r2SCAN+rVV10 gives C16H28Mg3N2O24 (P-1) an electrons per atom (filled shells, O 2p) of 4.9 and a band centre from the valence band top (filled shells, O 2p) of -3.03 eV.
r2SCAN meta-GGA gives BiPd6Nb (P4/mmm, No. 123) an electrons per atom (filled shells, Nb 4d) of 3.9, a band centre from the Fermi level (filled shells, Nb 4d) of -3.50 eV, an electrons per atom (filled shells, Pd 4d) of 9.3, a band centre from the Fermi level (filled shells, Pd 4d) of -3.32 eV, an electrons per atom (filled shells, Bi 6s) of 1.7 and a band centre from the Fermi level (filled shells, Bi 6s) of -11.46 eV.
r2SCAN meta-GGA gives TiLiKO3 (Cmcm, No. 63) an electrons per atom (filled shells, K 3p) of 6.0, a band centre from the valence band top (filled shells, K 3p) of -11.64 eV, an electrons per atom (filled shells, Ti 3d) of 2.1, a band centre from the valence band top (filled shells, Ti 3d) of -2.41 eV, an electrons per atom (filled shells, O 2p) of 5.0 and a band centre from the valence band top (filled shells, O 2p) of -1.64 eV.
r2SCAN meta-GGA predicts that PdMgNaCl6 (C2/c, No. 15) has an electrons per atom (filled shells, Pd 4d) of 8.4, a band centre from the valence band top (filled shells, Pd 4d) of -3.45 eV, an electrons per atom (filled shells, Cl 3p) of 5.5 and a band centre from the valence band top (filled shells, Cl 3p) of -2.75 eV.
r2SCAN+rVV10 gives C5H6ClN3O2 (P-1, No. 2) an electrons per atom (filled shells, C 2p) of 2.7, a band centre from the valence band top (filled shells, C 2p) of -5.25 eV, an electrons per atom (filled shells, H 1s) of 0.7, a band centre from the valence band top (filled shells, H 1s) of -5.16 eV, an electrons per atom (filled shells, O 2p) of 4.4 and a band centre from the valence band top (filled shells, O 2p) of -3.38 eV.
r2SCAN meta-GGA gives ordered Na1.5Li0.5TcO3 (C2/m, No. 12) an electrons per atom (filled shells, Tc 4d) of 4.8, a band centre from the valence band top (filled shells, Tc 4d) of -3.28 eV, an electrons per atom (filled shells, O 2p) of 5.1 and a band centre from the valence band top (filled shells, O 2p) of -3.62 eV.
r2SCAN meta-GGA predicts that kyanite-type Al2GeO5 has an electrons per atom (filled shells, O 2p) of 5.1 and a band centre from the valence band top (filled shells, O 2p) of -2.69 eV.
r2SCAN+U gives NaCu2CmF8 (I422, No. 97) an electrons per atom (filled shells, F 2p) of 5.6 and a band centre from the valence band top (filled shells, F 2p) of -3.55 eV.